Calculated properties

1. tetragonal tricadmium silicate (Cd3SiO5) (P4/nmm, no. 129): r²SCAN unit-cell volume (18 atoms) 232.9 Å³
2. CaGe(PO4)2 (C2/c): r²SCAN unit-cell volume (48 atoms) 553.4 Å³
3. triclinic HgAgLiSiSe3Te (P1, no. 1): MACE-MPA-0 (machine-learned potential) unit-cell volume (Z = 1) 218.3 Å³, volume per atom 27.29 Å³
4. V2C (Pbcn): OFR2 unit-cell volume (12 atoms) 128.9 Å³
5. tetragonal TaSbO5 (I4mm, no. 107): PBE unit-cell volume 269.0 Å³, number of atoms in the cell 14
6. orthorhombic La4ZnMgN4 (Cmmm, no. 65): WC unit-cell volume 366.7 Å³, number of atoms in the cell 20, volume per atom 18.34 Å³
7. ZrIr (Pm-3m): r²SCAN unit-cell volume (2 atoms) 35.72 Å³
8. monoclinic IrInZnMgTeO8 (P21, no. 4): HSE06 unit-cell volume (Z = 2) 312.0 Å³
9. CdCrSi (C2): SevenNet-l3i5 (machine-learned potential) unit-cell volume 315.6 Å³, number of atoms in the cell 18
10. ScFe3Si2 (P6/mmm): r²SCAN unit-cell volume 80.58 Å³, number of atoms in the cell 6
11. monoclinic NiPdSi2 (P21/m, no. 11): WC unit-cell volume (16 atoms) 214.6 Å³, volume per atom 13.41 Å³
12. NiCo2FeSe4 (I-4): r²SCAN unit-cell volume 331.0 Å³, number of atoms in the cell 16, volume per atom 20.69 Å³
13. cubic GaNi4Lu (F-43m, no. 216): r²SCAN+rVV10 unit-cell volume (24 atoms) 309.8 Å³
14. LN-type zinc metatitanate: PBE unit-cell volume (hexagonal axes, Z = 6) 318.8 Å³
15. Ni2Si (P-62m): PBEsol unit-cell volume 96.02 Å³, number of formula units Z 3
16. monoclinic Cr2Hf2C3 (C2/m, no. 12): r²SCAN+rVV10 unit-cell volume (Z = 2) 163.7 Å³, volume per atom 11.69 Å³
17. orthorhombic CoWSi (Pnma, no. 62): PET-OMat-S (machine-learned potential) unit-cell volume 151.3 Å³, number of formula units Z 4
18. rhombohedral AuNa3I4 (R-3m, no. 166): PET-MAD-S 1.6 (machine-learned potential) unit-cell volume (hexagonal axes) 762.3 Å³, number of atoms in the cell 24
19. rhombohedral Mo5Al2 (R-3m, no. 166): r²SCAN unit-cell volume (hexagonal axes, 21 atoms) 324.3 Å³
20. SnSi2CGe2 (Imm2): PBE unit-cell volume (Z = 2) 235.9 Å³
21. TiCoPtAl (F-43m): SCAN unit-cell volume 219.3 Å³, number of atoms in the cell 16
22. NaCdSb (Pnma): optB86b-vdW unit-cell volume 321.5 Å³, number of formula units Z 4
23. tetragonal Ga3RhLa (I4mm, no. 107): r²SCAN unit-cell volume 197.6 Å³, number of formula units Z 2
24. tetragonal AgFeHf2 (P4/mmm, no. 123): r²SCAN unit-cell volume (4 atoms) 71.12 Å³